Calculated properties

r2SCAN+U predicts that triclinic Ca8La8Co7RhNb8O48 [P1] has a cell volume (Z = 1) of 996.8 Å³.
r2SCAN predicts that monoclinic ordered ZnSe0.25Te0.75 [Cm] has a cell volume (16 atoms) of 430.1 Å³ and a volume per atom of 26.88 Å³.
r2SCAN gives orthorhombic Na2PtO2 [Immm] a cell volume of 135.2 Å³ and a number of atoms in the cell of 10.
r2SCAN gives σ-Ni2P2O7 (remark: not the ground state) a cell volume of 227.3 Å³ and a number of atoms in the cell of 22.
r2SCAN+rVV10 predicts that orthorhombic Be4Si3S10 [C222] has a cell volume of 594.3 Å³ and a number of formula units Z of 2.
MACE-MPA-0+D3(BJ) (machine-learned potential) gives trigonal TeAsCl [P3m1] a cell volume of 85.37 Å³ and a number of formula units Z of 1.
r2SCAN gives tetragonal VMoNi8 [P4/m] a cell volume (Z = 1) of 110.6 Å³.
PET-MAD-S 1.6 (machine-learned potential) predicts that orthorhombic ordered In0.75Ga0.25Sb0.5As0.5 [Pmm2] has a cell volume of 240.6 Å³ and a number of atoms in the cell of 8.
r2SCAN gives trigonal ordered Sc0.25In0.375Ga0.375N [P3m1] a cell volume (16 atoms) of 219.2 Å³ and a volume per atom of 13.70 Å³.
GFN1-xTB (tight binding) predicts that monoclinic GeSi11 [Cm] has a cell volume of 533.0 Å³ and a number of atoms in the cell of 24.
r2SCAN predicts that monoclinic RaZr4S8 [P2/m] has a cell volume (13 atoms) of 363.5 Å³.
PBE gives tetragonal K2La2Zr3O10 [I4/mmm] a cell volume of 528.6 Å³ and a number of formula units Z of 2.
PBEsol gives tetragonal LuNiZnGe2 [I-4m2] a cell volume of 159.5 Å³ and a number of atoms in the cell of 10.
HSE06 predicts that orthorhombic VNiAs [Pnma] has a cell volume of 152.7 Å³ and a number of formula units Z of 4.
optPBE-vdW predicts that tetragonal Pt2Al [I4/mmm] has a cell volume of 90.61 Å³ and a number of formula units Z of 2.
HSE06 predicts that monoclinic ordered RuAl1.5Ga0.5 [C2] has a cell volume (12 atoms) of 164.1 Å³ and a volume per atom of 13.68 Å³.